1. ZrS3 (P21/m), As on S's site, site 2e at 0.03 0.25 0.83: r2SCAN+rVV10 with HSE06 band edges (0/-) level relative to the valence band maximum 1.32 eV, (0/-) level's depth below the conduction band minimum 0.66 eV
2. Ba2VN3 (Cmce), N vacancy, site 8f at 0 0.1 0.37: DD-RSH-CAM (remark: further charges may be stable) (2+/+) level relative to the valence band maximum 1.14 eV, (2+/+) level's depth below the conduction band minimum 1.71 eV, (+/0) level relative to the valence band maximum 2.83 eV, (+/0) level's depth below the conduction band minimum 0.02 eV
3. hexagonal cadmium telluride, substitutional indium on the cadmium site (InCd): r2SCAN+rVV10 with HSE06 band edges (remark: further charges may be stable) (+/-) level relative to the valence band maximum 1.59 eV, (+/-) level's depth below the conduction band minimum 0.02 eV
4. Lu3Ga5O12 (Ia-3d), Si on Ga's site, site 24d at 0.38 0 0.25: DFT-HSE06 (+/0) level relative to the valence band maximum 5.18 eV, (+/0) level's depth below the conduction band minimum 0.03 eV
5. K2Na4Be2O5 (P42/mnm), Ba on K's site: r2SCAN with HSE06 band edges (remark: further charges may be stable) (+/0) level relative to the valence band maximum 4.00 eV, (+/0) level's depth below the conduction band minimum 0.14 eV
6. alpha-quartz SiO2 (P3221), S on O's site next to S on O's site: DFT-r2SCAN (remark: at or just beyond a band edge in HSE06) (0/-) level relative to the valence band maximum 6.98 eV
7. BaGaAlTe4 (P4/nbm), substitutional nitrogen on the tellurium site (NTe): DD-RSH-CAM (remark: further charges may be stable) (0/-) level relative to the valence band maximum 0.70 eV, (0/-) level's depth below the conduction band minimum 1.30 eV
8. fresnoite (Ba2TiSi2O8), substitutional nitrogen on the oxygen site (NO), site 2b, x/a = 0.5, y/b = 0, z/c = 0.37: DFT-HSE06 (+/0) level relative to the valence band maximum 0.89 eV, (+/0) level's depth below the conduction band minimum 4.96 eV, (0/-) level relative to the valence band maximum 2.09 eV, (0/-) level's depth below the conduction band minimum 3.75 eV